compound & space group & method & orbital-resolved DOS at E$_{F}$ for Nb 4d (eV⁻¹ per Nb atom) & orbital-resolved DOS at E$_{F}$ for Cr 3d (eV⁻¹ per Cr atom) & orbital-resolved DOS at E$_{F}$ for C 2p (eV⁻¹ per C atom) & orbital-resolved DOS at E$_{F}$ for P 3p (eV⁻¹ per P atom) \\
\hline
monoclinic Nb$_{4}$Cr$_{2}$C$_{3}$P$_{3}$ & C2/c & r²SCAN & 0.52 & 0.77 & 0.11 & 0.14 \\